When Os2TaAl (space group Fm-3m) is calculated with r²SCAN+rVV10, the conventional cell volume (16 atoms) is 235.4 Å³ and the volume per atom is 14.71 Å³. We ran DFT (PBEsol) on Cu₄NiPt₅ (space group P4/mmm) and found that its conventional cell volume (Z = 1) is 131.9 Å³. When GePd₂Pt₂Si₃ (space group Pm) is calculated with r2SCAN meta-GGA, the volume of the unit cell is 122.5 Å³ and the number of formula units Z is 1. We ran r2SCAN meta-GGA on K2Cu2TiS4 (space group P42/mcm) and found that its unit-cell volume is 393.5 Å³ and its number of atoms in the cell is 18. We ran HSE06 hybrid DFT on Mg₄NiRh (space group P4/mmm) and found that its unit cell volume is 101.2 Å³, its number of atoms in the cell is 6 and its volume per atom is 16.86 Å³. We ran r2SCAN meta-GGA on Ba₂O₆SnTi (space group Pmm2) and found that its unit cell volume (Z = 1) is 135.7 Å³. We ran r2SCAN meta-GGA on Co₃Ge₂Sn (space group P6/mmm) and found that its unit cell volume is 85.86 Å³ and its number of formula units Z is 1. When Sc3Pt4Al2 (space group P-62m) is calculated with r2SCAN meta-GGA, the cell volume is 158.5 Å³ and the number of atoms in the cell is 9.